| formula | space group | case | functional | remark | result |
|---|---|---|---|---|---|
| AgBr$_6$CdNa$_2$ | P1, no. 1 | - | r²SCAN+rVV10 | - | magnetic moment per atom 0.00 μB/atom |
| ordered MgSn$_{0.5}$Ge$_{0.5}$N$_2$ | Pmn2$_1$, no. 31 | neutral Ge-site vacancy, Ge-rich conditions | DFT (r2SCAN) | - | total magnetic moment change ΔM 0.0 Bohr magnetons |
| LaCuP | P-6m2 | - | DFT (r2SCAN) | - | m(La) 0.20 Bohr magnetons |
| Y$_2$Mo$_{1.5}$Ti$_{0.5}$O$_7$ | Fd$\bar{3}$m, no. 227 | random alloy | r²SCAN+U | The cell didn't keep the structure that is given, since the atoms of one kind of site moved 0.10 Å together, so its values are those of a distorted form | heat of mixing 4.6 meV atom⁻¹; regular-solution interaction parameter 0.135 eV per shared site; net spin moment m$_s$ 0.27 μB/atom; theoretical density 5.65 g/cm^3; excess volume relative to Vegard's law 0.0 % |